Computed values

Task: estimate the r2SCAN with HSE06 band edges result for a substitutional N impurity at the C site (N_C) in 2H-SiC (No. 186) (remark: further charges may be stable).
Answer: (1+/0) thermodynamic transition level above the valence band edge 3.12 eV and (1+/0) thermodynamic transition level below the conduction band edge 0.05 eV
In the lab, SiC (4H, P63mc) shows a defect level below the conduction band of 55 meV (for N, donor). In the lab, SiC (6H, P63mc) shows a defect level below the conduction band of 140 meV, or 0.14 eV (for N, donor, cubic C site).

Task: estimate the HSE result for Mg on As's site in alpha-As2Te3 (C2/m) (site 4i at 0.29 0 0.86).
Answer: (0/1-) thermodynamic transition level above the valence band edge 0.00 eV and (0/1-) thermodynamic transition level below the conduction band edge 0.74 eV

Task: estimate the r2SCAN with HSE06 band edges result for a vacancy on the Sc sublattice (V_Sc) in trigonal AgScSe₂ (No. 164) (remark: further charges may be stable).
Answer: (1+/2-) thermodynamic transition level above the valence band edge 0.04 eV, (1+/2-) thermodynamic transition level below the conduction band edge 1.47 eV, (2-/3-) thermodynamic transition level above the valence band edge 0.10 eV and (2-/3-) thermodynamic transition level below the conduction band edge 1.42 eV

Task: estimate the r2SCAN+rVV10 with HSE06 band edges result for Bi vacancy in BiSb7Te12 (C2/m).
Answer: (0/1-) thermodynamic transition level above the valence band edge 0.00 eV, (0/1-) thermodynamic transition level below the conduction band edge 0.48 eV, (1-/2-) thermodynamic transition level above the valence band edge 0.00 eV, (1-/2-) thermodynamic transition level below the conduction band edge 0.48 eV, (2-/3-) thermodynamic transition level above the valence band edge 0.01 eV and (2-/3-) thermodynamic transition level below the conduction band edge 0.47 eV